compound	space group	case	theory	remark	result
monoclinic Na3NbSe6Tl2	C2/m	-	r2SCAN+rVV10	-	mean interband ε″ (800–2500 nm) 13
orthorhombic Mg2PdZr	Cmcm	-	DFT (r2SCAN)	-	bandwidth of hyperbolic dispersion 0.00 eV; mean interband ε″ (800–2500 nm) 42
monoclinic CuF3Na	P21/c	-	r2SCAN+U	-	energy above the convex hull 0.0 meV/atom; crystallographic density D_x 4.11 g cm⁻³
orthorhombic CaGa3Sc	Cmcm	-	DFT (r2SCAN)	-	E_form -0.58 eV per atom
Sm2Ta2O7Cl2	C2/m	-	DFT (r2SCAN)	-	static dielectric constant ε_0 22.5
rhombohedral BiCl6InNa2	R3	-	DFT (PBEsol)	without LO-TO splitting	highest-frequency Γ mode without LO–TO splitting 243 cm-1
MnFeNiGa	F-43m	-	DFT (r2SCAN)	-	calculated electronic band gap 0.00 eV
cubic F6KRb2Rh	Fm-3m	electrons	HSE06 with spin–orbit coupling	-	largest ratio of power factor to scattering time at room temperature 16 ×10¹⁰ W/(m K² s); largest ratio of power factor to scattering time at 600 K 19 ×10¹⁰ W/(m K² s); largest ratio of power factor to scattering time at 900 K 17 ×10¹⁰ W/(m K² s)
rhombohedral Ir9La2Y	R-3m	-	DFT (r2SCAN)	-	B_0 204 GPa
tetragonal CNOZr6	P42nm	-	DFT (r2SCAN)	-	reflectivity for light of wavelength 450 nm 41 %; reflectivity for light of wavelength 550 nm 43 %; reflectivity for light of wavelength 633 nm 44 %; reflectivity for light of wavelength 650 nm 45 %
tetragonal GaGe2Sb	I-42d	-	hybrid DFT (HSE06)	-	volume 26.2 A^3/atom
Im-3m Fe(110) on R3m GeTe(11-20)	-	-	r2SCAN+rVV10	-	minimum interfacial distance 2.35 Å; potential step due to the interface dipole 0.26 eV